Compound  Symmetry  Method  Cell volume V [Å³]  Number of formula units Z
orthorhombic GdTeI  Pmmn  r²SCAN+rVV10  233.3  2